Computed values

r2SCAN gives orthorhombic Hf2ZrCoCu2Al3 (Amm2) a states at the Fermi level per eV per atom of its element (Hf 5d) of 0.96, a states at the Fermi level per eV per atom of its element (Zr 4d) of 0.93, a states at the Fermi level per eV per atom of its element (Co 3d) of 0.90, a states at the Fermi level per eV per atom of its element (Cu 3d) of 0.18 and a states at the Fermi level per eV per atom of its element (Al 3p) of 0.36.

r2SCAN gives monoclinic SrIrO4(010) surface (C2/c) (SrO2-terminated, with Ir beneath) a calculated gap at face of 0.75 eV.

r²SCAN+rVV10 gives trigonal InSnSe3 (P-31m) a distance to the next valence band of 0.46 eV.

r2SCAN predicts that monoclinic Cu3Ag (P21/m) has a volume of 13.0 Å³/atom.

DSH gives Mg4SeTe3 (R3m) (-2.4% biaxial strain in the (0001) plane, other dimensions held) a calculated smallest direct gap of 3.615 eV.

r²SCAN+rVV10 predicts that SrSn3S4 (Pm) has a bulk modulus of 42 GPa.

r2SCAN predicts that orthorhombic CaCu5Si2 (Immm) has an interband ε2 (3 eV) of 6.7 and an interband ε2 (5 eV) of 7.0.

r²SCAN+rVV10 with HSE06 band edges gives V_Te in sulvanite-type copper tantalum telluride (in the growth that favours it most) a formation energy with Fermi level in mid gap of 3.26 eV.

r2SCAN gives monoclinic GdY3S6 (P21/m) a volume of 23.4 Å³/atom.

HSE06 + SOC predicts that HgZnSe2 (Pmn21) has a undoped carriers of each sign (600 K) of 3.5e+15 per cm³ and a undoped carriers of each sign (900 K) of 1e+17 per cm³.

HSE06 on a learned potential's paths gives S migration by the vacancy mechanism in Ba4SnS5 (I4) (charge: -2, path: the easiest) a migration barrier of 1.01 eV.

r2SCAN gives tetragonal NiCu2Au4 (I4/mmm) a volume of 15.8 Å³/atom.

r2SCAN gives tetragonal Mo3Cr(102) surface (P4/nmm) a work function of 4.12 eV.

r²SCAN+rVV10 gives amorphous Si0.95B0.05OxNy (N/(N+O) = 0.05) (remark: a learned potential made the glass; the cells have voids) a Cahill-Pohl minimum thermal conductivity at 300 K of 1.1 W/(m K), a Cahill-Pohl minimum thermal conductivity at high temperature of 1.3 W/(m K), a longitudinal speed of sound of 6.20 km/s and a transverse speed of sound of 3.65 km/s.

r2SCAN predicts that ScHfGe2 (Amm2) has a shear modulus of 64.5 GPa, a Young's modulus of 163 GPa, a Poisson ratio of 0.26, a density of 8.26 g/cm³, a hydrostatic bulk modulus of 116 GPa and a universal anisotropy index of 2.1.

r²SCAN+rVV10 with HSE06 band edges gives Ba_K in orthorhombic K2LiInAs2 (Cmce) (site 8f at 0 0.17 0.73) a transition level above valence band (+1/0) of 1.40 eV and a transition level below conduction band (+1/0) of 0.02 eV.